crystal & space group & functional & cell volume V [Å³] & number of formula units Z \\
\hline
SrW$_{5}$Ge$_{3}$ & #164 & r2SCAN meta-GGA & 1393 & 8 \\